When Sc3RhZn2 (Cmmm) is calculated with DFT (r2SCAN), the mean Sc Bader volume is 11.5 Å³, the mean Rh Bader volume is 26.7 Å³ and the mean Zn Bader volume is 22.8 Å³.